Simulation summary

Y₂Co₂In (C2/c, #15)
functional: r²SCAN
average distance from In to its 4 nearest neighbors: 2.720 Å